First-principles data

Calculations on Nb$_{W}$ in monoclinic Ag$_{6}$W$_{3}$O$_{8}$(TeO$_{3}$)$_{4}$ [#15] (crystallographic site 8f, atomic coordinates (0.16, 0.31, 0.34)) with r2SCAN with HSE06 band edges (remark: further charges may be stable) yield an acceptor ionization energy (0/-) of 1.02 eV and a (0/-) acceptor level below the conduction band of 2.87 eV.
With r2SCAN with HSE06 band edges, we obtain for Vac$_{Zn}$ in cubic ZnSc$_{2}$O$_{4}$ [#227] a (-/2-) double acceptor level above the valence band of 1.05 eV and a (-/2-) double acceptor level below the conduction band of 3.83 eV.
Calculations on Si$_{Ga}$ in tetragonal ordered CuIn$_{0.5}$Ga$_{0.5}$S$_{2}$ [#82] with r2SCAN with HSE06 band edges yield a (+/0) donor level above the valence band of 1.65 eV and a donor ionization energy (+/0) of 0.02 eV.
With DFT-HSE06, we obtain for Li on Zn's site in ZnTi(BO3)2 [P21/c] (remark: further charges may be stable) an acceptor ionization energy (0/-) of 0.72 eV and a (0/-) acceptor level below the conduction band of 3.67 eV.
Calculations on Mg$_{i}$ in anatase TiO$_{2}$ with DFT-HSE06 (remark: further charges may be stable) yield a (2+/+) double donor level above the valence band of 3.66 eV, a (2+/+) double donor level below the conduction band of 0.02 eV, a (+/0) donor level above the valence band of 3.68 eV and a donor ionization energy (+/0) of 0.00 eV.
With DFT-HSE06, we obtain for B$_{i}$ in a-Zr$_{0.3333}$O$_{0.6667}$ (site-averaged) (remark: this method failed its lab check; a learned potential made the glass) a (3+/+) transition level above the valence band of 4.21 eV and a (3+/+) transition level below the conduction band of 1.00 eV.
Calculations on Vac$_{O}$ in rhombohedral Sr$_{2}$Zr$_{7}$O$_{16}$ [#148] (6c position, (x, y, z) = (0, 0, 0.43)) with DFT-HSE06 yield a (2+/0) transition level above the valence band of 4.22 eV and a (2+/0) transition level below the conduction band of 1.45 eV.
Calculations on Vac$_{C}$ in hexagonal Sr$_{3}$Co(CN)$_{3}$ [#176] with DFT-HSE06 yield a (-/2-) double acceptor level above the valence band of 1.60 eV and a (-/2-) double acceptor level below the conduction band of 0.09 eV.
With r2SCAN with HSE06 band edges, we obtain for Ti$_{i}$ in tetragonal BaTiO$_{3}$ (remark: further charges may be stable; By its imaginary polar vibration the perfect crystal would distort at 0 K, and these numbers are for the undistorted form) a (4+/3+) transition level above the valence band of 2.33 eV.
With DFT-HSE06, we obtain for Vac$_{O}$ in trigonal BaGe$_{4}$O$_{9}$ [#150] (at (x, y, z) = (0.25, 0.51, 0.33), Wyckoff 6g) (remark: further charges may be stable) a (2+/0) transition level above the valence band of 2.93 eV and a (2+/0) transition level below the conduction band of 2.27 eV.
Calculations on Ta$_{Ti}$ in monoclinic RbTi$_{2}$Br$_{9}$ [#13] with r2SCAN+rVV10 with HSE06 band edges yield a (+/0) donor level above the valence band of 1.77 eV, a donor ionization energy (+/0) of 0.92 eV, an acceptor ionization energy (0/-) of 2.55 eV and a (0/-) acceptor level below the conduction band of 0.14 eV.
Calculations on O vacancy in As2O5 [P212121] (site 4a at 0.1 0.32 0.54) with r2SCAN with HSE06 band edges yield a (-/2-) double acceptor level above the valence band of 3.53 eV and a (-/2-) double acceptor level below the conduction band of 0.24 eV.